Calculated properties

CsSnBiBr6 (P312) / r2SCAN / conventional cell volume: 398.9 Å³ / number of formula units Z: 1 / volume per atom: 44.32 Å³
W3ReS2Se6 (Pm, #6) / PBE+D3(BJ) / cell volume V (Z = 1): 228.2 Å³ / volume per atom: 19.02 Å³
Al2TaO4N (Pnma) / r2SCAN / cell volume V (Z = 4): 343.7 Å³
Cd3ZnS2Te2 (Pmm2) / OFR2 / cell volume (8 atoms): 221.6 Å³ / volume per atom: 27.70 Å³
BaRuIrAs2 (I-4m2, #119) / rev-vdW-DF2 / unit cell volume (Z = 2): 213.7 Å³
magnesium tungsten oxide (I41/a, #88) / r2SCAN / unit cell volume (Z = 4): 261.7 Å³
Cu5NiSn2 (Amm2, #38) / PET-OMat-S (machine-learned potential) / unit cell volume (16 atoms): 226.1 Å³ / volume per atom: 14.13 Å³
LaCuGa2Al (Imm2) / r2SCAN / conventional cell volume: 191.4 Å³ / number of atoms in the cell: 10 / volume per atom: 19.14 Å³
SrCaNI (P-6m2, #187) / PET-OMat-S (machine-learned potential) / conventional cell volume: 202.0 Å³ / number of atoms in the cell: 8
MgZn2O3 (Imm2, #44) / PBEsol / volume of the unit cell: 142.1 Å³ / number of atoms in the cell: 12
Nb8Co4C9 (C2/m, #12) / PBEsol / unit cell volume: 462.8 Å³ / number of atoms in the cell: 42
Tl2HfCl4Br2 (C2/m, #12) / PBEsol / unit-cell volume: 516.0 Å³ / number of formula units Z: 2